DFT results

Bi1 Hf6 Mg29 N4 [P2/m, #10] was studied in r2SCAN, where its total magnetic moment equals 0.00 μB/formula unit.